formula & symmetry & system & method & remark & result & experimental value \\
\hline
PdPt3Ga4 & R3 & - & r2SCAN & - & principal EFG component V$_{zz}$ at the Pd site 1.38 ×10²¹ V/m²; EFG asymmetry (Pd) 0.00; magnitude of e²qQ/h at the Pd site 22.1 MHz; highest ν$_{NQR}$(Pd) 6.62 MHz & - \\
VSbO4 & I41md & - & r2SCAN+U & - & crystallographic density D$_{x}$ 5.94 g cm⁻³; signed distance to the hull of all other phases (positive above) -18 meV atom⁻¹ & VSbO4 (P42/mnm): density = 5980 kg/m³ \\
FeNiP6 & C2/m & - & r2SCAN & - & principal EFG component V$_{zz}$ at the Fe site -2.62 ×10²¹ V/m²; EFG asymmetry (Fe) 0.18; principal EFG component V$_{zz}$ at the Ni site -3.28 ×10²¹ V/m²; EFG asymmetry (Ni) 0.27; magnitude of e²qQ/h at the Ni site 12.9 MHz; highest ν$_{NQR}$(Ni) 6.51 MHz & - \\
Ta3Cr5 & P4/mmm & - & LDA & - & mean density of states in a window of roughly ±0.2 eV centred on E$_{F}$ 0.613 states/eV per atom & - \\
orthorhombic Li$_{2}$Al$_{2}$Si$_{3}$O$_{10}$·2H$_{2}$O & Fdd2, orthorhombic & - & r2SCAN & - & average partial charge on lithium by Bader partitioning 0.92 e; average partial charge on aluminum by Bader partitioning 2.58 e; average partial charge on hydrogen by Bader partitioning 0.62 e; average partial charge on silicon by Bader partitioning 3.34 e; average partial charge on oxygen by Bader partitioning -1.62 e & - \\
triclinic CsK$_{2}$Fe$_{3}$(P$_{2}$O$_{7}$)$_{2}$Cl & P-1, triclinic & - & r2SCAN+U & - & elastic constant C$_{24}$ 2.5 GPa; elastic constant C$_{25}$ 3.2 GPa; elastic constant C$_{26}$ 9.1 GPa; elastic constant C$_{34}$ 4.1 GPa; elastic constant C$_{35}$ -5.2 GPa; elastic constant C$_{36}$ -4.4 GPa & - \\
monoclinic Ba$_{8}$Au$_{2}$Ga & Cm, monoclinic & - & r2SCAN & - & worst-axis resistivity scaling figure of merit ρ$_{0}$ × λ 78.1 ×10⁻¹⁶ Ω m²; transport spin polarization 32 % & - \\
layered LiCrO2 & R-3m & -0.8% uniaxial strain along [0001] & r2SCAN & not the ground state & net magnetization 0.8 Bohr magnetons per atom & - \\